Simulation summary

1. Mo2O2Br7Cl in P1: SevenNet-0+D3(BJ) (machine-learned potential) bulk modulus 31 GPa
2. Rb4H3I in Pm-3m: PBEsol bulk modulus 12 GPa
3. YCu3Al2 intermetallic in Cmmm: PBEsol bulk modulus 115 GPa
4. InSbTe2 in R-3m: r²SCAN+rVV10 bulk modulus 40 GPa
5. yttrium magnesium oxide (YMgO) in Cmce: r2SCAN bulk modulus 59 GPa
6. NiAs-type SnPt: r2SCAN bulk modulus 146 GPa
7. Ni2Zr2GeSb in I-42d: SevenNet-l3i5 (machine-learned potential) bulk modulus 137 GPa
8. C16H15NO2 in P-1: r²SCAN+rVV10 bulk modulus 10 GPa
9. rhodium silicide (Rh5Si3) in Pbam: r2SCAN bulk modulus 209 GPa
10. Ga2I3 in P21/c: r²SCAN+rVV10 bulk modulus 12 GPa
11. scandium rhodium zinc boride (Sc2Rh5ZnB2) in P4/mbm: r²SCAN+rVV10 bulk modulus 212 GPa
12. vanadium cobalt silicide (V6CoSi) in Pm-3: r2SCAN bulk modulus 205 GPa
13. Mn2CoRu5 intermetallic in Pmm2: r2SCAN bulk modulus 220 GPa
14. barium phosphide (Ba2P) in R-3m: r2SCAN bulk modulus 13 GPa
15. scandium rhodium sulfide (Sc3RhS6) in R-3: r2SCAN bulk modulus 76 GPa
16. CdCa2SeO6 in R-3: CHGNet 0.3.0+D3(BJ) (machine-learned potential) bulk modulus 155 GPa